Computed values

According to r2SCAN meta-GGA, Ge2Si [I41/amd] (+2% isotropic strain within the (110) plane) has a mean atomic volume of 22.3 Å³/atom.

According to r2SCAN meta-GGA, Li2SrPuO6 [R-3] has a r2SCAN band gap without spin-orbit coupling of 0.61 eV.

According to GGA-PBEsol, copper sesquioxide [Fdd2] has a VRH shear modulus G of 48.46 GPa, an aggregate Young's modulus Y (VRH) of 126.8 GPa, a Hill-averaged Poisson ratio of 0.308, a longitudinal acoustic velocity (polycrystalline average) of 5.409 km/s and a polycrystalline shear wave velocity of 2.850 km/s.

According to r2SCAN meta-GGA, HfZrMo4 [F-43m] has a C_abs/V of a small sphere in water (400–700 nm) of 8.8 μm²/μm³ and a C_abs/V of a small sphere in water (700–1350 nm) of 2.7 μm²/μm³.

According to r2SCAN meta-GGA, La3Rh2Cu4 [C2/m] has a CIE 1976 lightness of 80, a CIE 1976 a* coordinate of -1, a CIELAB yellow-blue coordinate b* of 2 and a metric chroma C*_ab of 3.

At the r2SCAN meta-GGA level, Ba3Cu2Al7 [R-3m] shows a plasma energy ħω_p of 4.19 eV, an rms band velocity at the Fermi level of 5.85 ×10⁵ m/s, a product of electrical resistivity ρ and carrier mean free path λ of 17.2 ×10⁻¹⁶ Ω m², a smallest intraband plasma frequency of 4.13 eV, a largest principal plasma frequency of 4.31 eV and a ρλ product along the best axis of 16.1 ×10⁻¹⁶ Ω m².

At the HSE06 hybrid DFT level, BeGeAs2 [Pca21] shows a magnetic moment of 0.00 μB/atom.

According to r2SCAN meta-GGA, an AgCuZnSiS4(010) slab [Pc] has a γ_surf of 0.31 J m⁻².

At the r2SCAN meta-GGA level, Bi6TcO12 [P-1] shows an energy above the convex hull of 37 meV/atom, a cohesive energy per atom of 4.18 eV atom⁻¹, a mass per unit volume of 8.85 g/cc and an E_form (SOC) of -1.190 eV atom⁻¹.

According to r2SCAN meta-GGA, NiCu2Zn6 [P-3m1] (remark: metallic, and in good metals electrons carry most of the heat) has a Pugh's ratio B/G of 2.98, a speed of longitudinal sound waves of 4.65 km/s, a transverse sound velocity of 2.24 km/s, a Debye velocity of 2.51 km/s, a θ_D of 320 K and a lower limit of lattice thermal conductivity of 0.93 W/mK.

At the HSE06 hybrid DFT level, Y2HfO5 [Cmcm] shows a computed VBM–CBM gap of 5.81 eV.

At the GGA-PBE level, Rh2Si [Pnma] shows an E_f of -0.72 eV atom⁻¹.